formula; functional; remark; n-type Schottky barrier [eV]; p-type Schottky barrier [eV]
I4/mmm VNi3(101) on P63mc ZnO(10-10); r2SCAN+rVV10 with HSE06 band edges; this method failed a lab check: a barrier's change between two metals on one substrate; -0.443; 2.96